Calculated properties

Calculations on AgNbSe2 (P6_3/mmc) with r²SCAN yield a silver 4d density of states at the Fermi energy per eV per silver atom of 0.011, a niobium 4d density of states at the Fermi energy per eV per niobium atom of 0.40 and a selenium 4p density of states at the Fermi energy per eV per selenium atom of 0.039.